Computed values

According to r2SCAN+rVV10 with HSE06 band edges, Se vacancy in Sb4(P2Se6)3 (space group P21/c) (site 4e at 0.13 0.15 0.06) has a zero-phonon line for electron capture in charge state +2 of 1.57 eV, a relaxation energy E_rel (electron capture, initial charge +2) of 0.99 eV, an average phonon energy for electron capture in charge state +2 of 19 meV, a lower-bound Huang-Rhys factor for capture of an electron by the defect with charge +2 of 51.4, a classical electron capture barrier for charge state +2 of 0.09 eV and a luminescence band maximum for radiative capture of an electron by the defect with charge +2 of 0.58 eV. According to r2SCAN+rVV10, Cd₃In₄Cl₁₀ (space group I4/mmm) has a theoretical band gap E_g of 2.3 eV. According to r²SCAN, CaDy₁₄ZrSe₆S₁₈ (space group C2) has a volumetric mass density of 5.38 g/cm^3 and an energy above the lowest-energy combination of other phases of 46 meV per atom. At the r²SCAN level, Mn₅Ge₃ (space group C2/c) shows a manganese 3d density of states at the Fermi energy per eV per manganese atom of 0.70, a germanium 4s density of states at the Fermi energy per eV per germanium atom of 0.047 and a germanium 4p density of states at the Fermi energy per eV per germanium atom of 0.21.